DFT results

Q: What does r2SCAN with HSE06's shift give for a-Si<sub>68</sub>H<sub>23</sub>N<sub>9</sub> (mass density 2.137 g cm⁻³) (remark: a learned potential made the glass; this method failed a lab check: refractive index)?
A: The optical constant n at 633 nm is 3.601.

Task: estimate the r2SCAN meta-GGA result for the Co-Zn-Al compound Co<sub>5</sub>ZnAl<sub>4</sub> (space group P4/mmm, No. 123).
Answer: largest on-site spin moment (sphere-integrated) 0.87 μB

Task: estimate the HSE06 hybrid DFT result for Al<sub>3</sub>Ga<sub>3</sub>S<sub>6</sub>TeSe<sub>2</sub> (space group Cm, No. 8).
Answer: calculated E<sub>g</sub>^dir 1.739 eV and directionally averaged hole effective mass (harmonic mean) 0.734 m₀

Q: What does r2SCAN+rVV10 give for Ca<sub>3</sub>GeTe<sub>4</sub> (space group Pmn2<sub>1</sub>, No. 31)?
A: The bulk modulus B is 39 GPa.

Q: What does r2SCAN+rVV10 give for Pb2PtBr8 (space group C2/m)?
A: The formation energy relative to the convex hull is 65 meV atom⁻¹, the cohesive energy per atom is 2.88 eV atom⁻¹, the ρ<sub>calc</sub> is 5.87 g/cm3 and the formation enthalpy with spin-orbit coupling is -0.630 eV atom⁻¹.

Q: What does r2SCAN+rVV10 shifted to the HSE06 gap give for CsBaTmCl<sub>6</sub> (cesium barium thulium chloride) (space group P-31c, No. 163)?
A: The ordinary refractive index at 589 nm is 1.64 and the n (E ∥ c, λ = 589 nm) is 1.62.

Q: What does SCAN+rVV10 give for LaPtSi (lanthanum platinum silicide) (space group I4<sub>1</sub>md, No. 109) (-1.5% (001) biaxial strain)?
A: The DOS near E<sub>F</sub> (about ±0.2 eV) is 0.593 states/eV per atom and the mean in-plane normal stress in the tension-positive convention is -2.614 GPa.

Q: What does HSE06 hybrid DFT give for CaMnS<sub>2</sub>O<sub>8</sub> (space group C2/m, No. 12) (remark: doubtful: two programs disagree under PBEsol)?
A: The lowest ω<sub>opt</sub>(Γ) (< 0 if imaginary) is 42.11 cm-1.